DFT results

With r2SCAN with HSE06 band edges, we obtain for the point defect C<sub>O</sub> in beta-Zn<sub>2</sub>P<sub>2</sub>O<sub>7</sub> [#12] (site 2c at 0 0 0.5) a transition level ε(+2/+1) measured down from the CBM of 4.82 eV, a transition level ε(−1/−2) measured from the VBM of 3.38 eV and a transition level ε(−1/−2) measured down from the CBM of 2.56 eV. With r2SCAN+rVV10 with HSE06 band edges, we obtain for the point defect W<sub>S</sub> in I-Cu<sub>2</sub>WS<sub>4</sub> (remark: further charges may be stable) a transition level ε(+1/0) measured down from the CBM of 1.24 eV, a transition level ε(0/−1) measured from the VBM of 1.72 eV and a transition level ε(0/−1) measured down from the CBM of 0.61 eV. With r2SCAN with HSE06 band edges, we obtain for the point defect Mg<sub>Cu</sub> in CuAuGa<sub>2</sub>O<sub>4</sub> [#187] (remark: further charges may be stable) a transition level ε(+1/0) measured down from the CBM of 0.05 eV. With r2SCAN with HSE06 band edges, we obtain for Al on Si's site in CaMgSi2O6 [C2/c] a transition level ε(+1/0) measured down from the CBM of 6.37 eV, a transition level ε(0/−1) measured from the VBM of 1.68 eV and a transition level ε(0/−1) measured down from the CBM of 4.82 eV. With r2SCAN with HSE06 band edges, we obtain for the point defect Al<sub>i</sub> in HfSiO<sub>4</sub> [#141] a transition level ε(+3/+1) measured down from the CBM of 2.40 eV. With r2SCAN with HSE06 band edges, we obtain for the point defect Fe<sub>Ga</sub> in Sr<sub>2</sub>GaSbO<sub>6</sub> [#87] a transition level ε(+2/+1) measured down from the CBM of 2.39 eV, a transition level ε(+1/0) measured from the VBM of 1.04 eV and a transition level ε(+1/0) measured down from the CBM of 2.19 eV. Calculations on the point defect V<sub>Ti</sub> in CaTi<sub>2</sub>O<sub>5</sub> [#55] (site 4e at 0 0 0.24) with HSE06 (remark: further charges may be stable) yield a transition level ε(+4/+3) measured down from the CBM of 4.10 eV, a transition level ε(+3/+2) measured from the VBM of 1.02 eV, a transition level ε(+3/+2) measured down from the CBM of 3.27 eV, a transition level ε(+2/0) measured from the VBM of 1.69 eV and a transition level ε(+2/0) measured down from the CBM of 2.60 eV.